DFT results

DFT (r2SCAN) run on orthorhombic AgZnAl (Imm2, no. 44) finished: single-crystal elastic constant C11 = 100 GPa, single-crystal elastic constant C12 = 88.8 GPa, single-crystal elastic constant C13 = 61.9 GPa, single-crystal elastic constant C22 = 115 GPa, single-crystal elastic constant C23 = 77.5 GPa, single-crystal elastic constant C33 = 215 GPa
DFT (r2SCAN) run on rhombohedral Sr6YRh(BO3)6 (R-3, no. 148) finished: single-crystal elastic constant C11 = 139 GPa, single-crystal elastic constant C12 = 51.0 GPa, single-crystal elastic constant C13 = 66.5 GPa, single-crystal elastic constant C33 = 203 GPa, single-crystal elastic constant C44 = 51.2 GPa, single-crystal elastic constant C14 = 0.1 GPa